Simulation summary

La3CuGeSe7 (P63), at 600 K; r²SCAN+rVV10; a-axis κph within one 100 nm crystallite 0.75 W m⁻¹ K⁻¹; κL ∥ b (within one 100 nm grain) 0.75 W m⁻¹ K⁻¹; grain-interior phonon thermal conductivity parallel to c at 100 nm grain size 0.88 W m⁻¹ K⁻¹
SrAlH5 (#57), at a temperature of 600 K; r²SCAN; a-axis κph within one 100 nm crystallite 1.6 W m⁻¹ K⁻¹; κL ∥ b (within one 100 nm grain) 2.0 W m⁻¹ K⁻¹; grain-interior phonon thermal conductivity parallel to c at 100 nm grain size 2.7 W m⁻¹ K⁻¹